First-principles data

| compound | space group | functional | frequency of the strongest IR mode [cm^-1] | highest infrared intensity among the vibrational modes [km/mol] | sum of IR intensities [km/mol] | highest polar longitudinal optical phonon frequency [cm^-1] |
|---|---|---|---|---|---|---|
| IrBiBa2O6 | P-1, No. 2 | PBEsol+U | 419 | 4568 | 18964 | 587 |